First-principles data

| formula | symmetry | method | result |
|---|---|---|---|
| Cs₂LiRuO₄ | Cmc2₁, orthorhombic | r2SCAN | cell volume V 622.7 Å³; number of formula units Z 4 |
| HfAu₃S₄ | P4̄3m, cubic | HISS | unit cell volume (8 atoms) 217.3 Å³ |
| Ti₃PdPt₂In₃ | P6̄, hexagonal | BEEF-vdW | cell volume 164.1 Å³; number of formula units Z 1 |
| CsSmGeSe₄ | P2₁2₁2₁, orthorhombic | revPBE | unit-cell volume (Z = 4) 983.4 Å³; volume per atom 35.12 Å³ |
| ordered Si₀.₁₂₅Ge₀.₈₇₅ | P4̄m2, tetragonal | HSE12 | volume of the conventional unit cell 179.2 Å³; number of atoms in the cell 8; volume per atom 22.39 Å³ |
| Ag₃TiF₇ | R3m, rhombohedral | revTPSS | volume of the conventional unit cell (hexagonal axes, 33 atoms) 439.2 Å³ |
| Al₃Sn₂F₁₇ | C2, monoclinic | r2SCAN | unit-cell volume (44 atoms) 581.7 Å³ |
| Li₂AgBiI₆ | C2, monoclinic | r2SCAN+rVV10 | volume of the conventional unit cell 711.8 Å³; number of atoms in the cell 20; volume per atom 35.59 Å³ |
| Cu₃BS₄ | I4̄2m, tetragonal | PBEsol | cell volume V (Z = 2) 244.8 Å³ |
| MgCd₄Se₅ | I4̄m2, tetragonal | PBEsol | volume of the conventional unit cell 556.0 Å³; number of formula units Z 2 |
| Au₂CuPS₄ | I4̄, tetragonal | PBEsol | unit cell volume (16 atoms) 304.7 Å³ |
| Y₃Fe₃Co₁₀C₂ | P6/mmm, hexagonal | PBE | volume of the unit cell (Z = 1) 230.9 Å³ |
| Eu₂Mg₇Pr₂Ge₆ | C2/m, monoclinic | PBE+U | cell volume 808.9 Å³; number of formula units Z 2 |
| LaCu₅Si | P6̄2m, hexagonal | r2SCAN | unit cell volume (21 atoms) 334.9 Å³ |
| RaLaFe₂O₅ | P4/mmm, tetragonal | r2SCAN | unit cell volume (Z = 1) 123.5 Å³ |
| Sc₃MoN₄ | P2/c, monoclinic | r2SCAN+rVV10 | volume of the unit cell 173.3 Å³; number of atoms in the cell 16 |
| GaBNP | C2/m, monoclinic | r2SCAN+rVV10 | unit cell volume (16 atoms) 219.6 Å³ |
| Sr₃Ir₂O₈ | P6̄, hexagonal | r2SCAN | cell volume 552.6 Å³; number of atoms in the cell 39 |
| Hf₂TiS₃Se₃ | P3m1, trigonal | PET-OMAD-S+D3(BJ) (machine-learned potential) | unit cell volume (Z = 1) 182.0 Å³ |
| K3Ag2AuAs2 | P1 | r2SCAN | unit cell volume (Z = 2) 441.4 Å³ |
| SrSn₃ | R3̄m, rhombohedral | r2SCAN | volume of the conventional unit cell (hexagonal axes, 48 atoms) 1425 Å³ |
| C14H10N2O | P21 | r2SCAN+rVV10 | volume of the unit cell 540.0 Å³; number of atoms in the cell 54; volume per atom 10.00 Å³ |
| TaNi₄ | I4/m, tetragonal | HSE06 | cell volume V (Z = 2) 117.0 Å³; volume per atom 11.70 Å³ |
| CdSnO₂ | P4/nmm, tetragonal | rVV10 | unit cell volume (8 atoms) 136.3 Å³ |